We ran r2SCAN+rVV10 on Mg2HgCdSe4 (space group I-42m) and found that its electron mass (in the ab plane) is 0.15 m_e and its electron mass (along c) is 0.18 m_e.